Formula	Space group	Functional	Average distance from Cu to its 12 nearest neighbors [Å]
CoCuPt8	#65	DFT-r2SCAN	2.675